Task: estimate the r2SCAN result for Co1 Ni1 Pt1 Rh1 in I-4m2.
Answer: saturation magnetic polarisation Js 1.01 T and spin polarization ratio at the Fermi level -51 %

Task: estimate the r2SCAN result for Br3 C1 Eu2 Li1 N2 in Fd-3m.
Answer: 1D u_rms(Li) at 298 K 0.190 Å, 1D u_rms(Eu) at 298 K 0.121 Å, 1D u_rms(C) at 298 K 0.106 Å, 1D u_rms(N) at 298 K 0.120 Å and 1D u_rms(Br) at 298 K 0.140 Å